crystal	space group	case	functional	result
tetragonal NbW	I41/amd, #141	-	PBEsol+DMFT	largest lasting moment of a d shell in the paramagnet 0.064 μB; largest instantaneous moment of a d shell 1.710 μB; mass enhancement of the quasiparticles 1.052
triclinic LaNiO4	P-1, #2	-	PBEsol+DMFT	largest lasting moment of a d shell in the paramagnet 1.053 μB; largest instantaneous moment of a d shell 1.362 μB
rhombohedral BaRh2Si	R-3m, #166	-	PBEsol+DMFT	largest lasting moment of a d shell in the paramagnet 0.022 μB; largest instantaneous moment of a d shell 1.081 μB; mass enhancement of the quasiparticles 1.073
monoclinic Zr6FeZn	C2/m, #12	-	PBEsol+DMFT	largest lasting moment of a d shell in the paramagnet 0.897 μB; largest instantaneous moment of a d shell 1.917 μB
MnO	Cm	at 2 GPa	PBEsol+DMFT	largest lasting moment of a d shell in the paramagnet 4.802 μB; largest instantaneous moment of a d shell 4.822 μB
rhombohedral Au6Zn8Sn	R-3, #148	substitutional nickel impurity at the zinc site (Ni_Zn) (6-fold site), 1-in-16 replacement	PBEsol+DMFT	largest lasting moment of a d shell in the paramagnet 0.444 μB; largest instantaneous moment of a d shell 0.992 μB
V4Mo3Co	P4/mmm	Hf substituting for Mo (8-fold site), 1 in 12	PBEsol+DMFT	largest lasting moment of a d shell in the paramagnet 0.489 μB; largest instantaneous moment of a d shell 1.870 μB
tetragonal Sc5RuAu4	P4/mmm, #123	substitutional lutetium impurity at the scandium site (Lu_Sc) (site 1 of 3), doped with 20% lutetium	PBEsol+DMFT	largest lasting moment of a d shell in the paramagnet 0.041 μB; largest instantaneous moment of a d shell 1.439 μB